With r²SCAN, we obtain for Nb₂Pd₂Pt [#71] a bare intraband plasma frequency ħω_p of 5.68 eV, a minimum Drude plasma frequency over polarization directions of 3.61 eV, a first (lowest) plasmon energy of 12.21 eV, a solar absorptance of an opaque sample of 38 %, a visible light transmittance of a 10 nm film of 20 % and a bandwidth of hyperbolic dispersion of 0.00 eV.
Calculations on Sc₆Pt₁₃In₄ [#229] with r²SCAN yield a bare intraband plasma frequency ħω_p of 2.73 eV, a first (lowest) plasmon energy of 11.80 eV, a solar absorptance of an opaque sample of 46 %, a visible light transmittance of a 10 nm film of 19 % and an average interband ε₂ between 800 and 2500 nm of 33.
Calculations on Ag₄Zn₅ [#139] with r²SCAN yield a bare intraband plasma frequency ħω_p of 8.97 eV, a first (lowest) plasmon energy of 9.65 eV, a plasmonic FOM (−Re ε/Im ε) at 633 nm of 1.5, a solar absorptance of an opaque sample of 18 %, a visible light transmittance of a 10 nm film of 28 % and a bandwidth of hyperbolic dispersion of 0.00 eV.
Calculations on La₂Pd₄In₅ [#69] with r²SCAN yield a bare intraband plasma frequency ħω_p of 3.53 eV, a minimum Drude plasma frequency over polarization directions of 2.64 eV, a first (lowest) plasmon energy of 11.50 eV, a plasmonic FOM (−Re ε/Im ε) at 633 nm of 0.30, a solar absorptance of an opaque sample of 42 % and a visible light transmittance of a 10 nm film of 34 %.
Calculations on CaCu2BS4 [I-42m] with r²SCAN yield a bare intraband plasma frequency ħω_p of 2.35 eV, a minimum Drude plasma frequency over polarization directions of 2.24 eV, a first (lowest) plasmon energy of 19.15 eV, a solar absorptance of an opaque sample of 74 %, a visible light transmittance of a 10 nm film of 83 % and a bandwidth of hyperbolic dispersion of 0.00 eV.
With r²SCAN+rVV10, we obtain for La5AuS4 [C2/m] a bare intraband plasma frequency ħω_p of 2.48 eV, a minimum Drude plasma frequency over polarization directions of 1.93 eV, a first (lowest) plasmon energy of 11.90 eV, a plasmonic FOM (−Re ε/Im ε) at 633 nm of 0.88, a solar absorptance of an opaque sample of 48 % and a visible light transmittance of a 10 nm film of 71 %.
Calculations on Au4In3Ge [Pmm2] with r²SCAN yield a bare intraband plasma frequency ħω_p of 6.15 eV, a minimum Drude plasma frequency over polarization directions of 5.06 eV, a first (lowest) plasmon energy of 11.72 eV, a plasmonic FOM (−Re ε/Im ε) at 633 nm of 1.1, a solar absorptance of an opaque sample of 20 % and a visible light transmittance of a 10 nm film of 17 %.
With r²SCAN, we obtain for PtBiAs [P213] a bare intraband plasma frequency ħω_p of 2.13 eV, a first (lowest) plasmon energy of 17.61 eV, a solar absorptance of an opaque sample of 42 %, a visible light transmittance of a 10 nm film of 14 % and an average interband ε₂ between 800 and 2500 nm of 34.